{"compound": "LaInIrO6", "space_group": "#163", "method": "r2SCAN meta-GGA", "quadrupole coupling size (In) [MHz]": 114, "highest NQR line (In) [MHz]": 18.9, "field gradient Vzz (O) [×10²¹ V/m²]": 6.91, "field gradient's asymmetry (O)": 0.35, "quadrupole coupling size (O) [MHz]": 4.28, "highest NQR line (O) [MHz]": 1.25}
{"compound": "darapskite (Na3(NO3)(SO4)·H2O)", "method": "r²SCAN+rVV10", "quadrupole coupling size (S) [MHz]": 1.16, "highest NQR line (S) [MHz]": 0.666}
{"compound": "Ac2SnCl2", "space_group": "#164", "method": "r²SCAN+rVV10", "quadrupole coupling size (Cl) [MHz]": 0.211, "highest NQR line (Cl) [MHz]": 0.106}
{"compound": "CaPdAuGa2", "space_group": "#119", "method": "r2SCAN meta-GGA", "quadrupole coupling size (Pd) [MHz]": 54.0, "highest NQR line (Pd) [MHz]": 16.2}